Computed values

Formula & Symmetry & Method & ρλ figure of merit along the worst transport axis [×10⁻¹⁶ Ω m²] \\
\hline
Y2PtAl3 & P63/mmc & r2SCAN & 21.6 \\
Co1 Hf2 & Pnma, no. 62 & r2SCAN & 25.4 \\
NbNi9Si2 & P4/mmm & r2SCAN & 83.5 \\
SrPdZn6 & P4/mmm & r2SCAN & 13.9 \\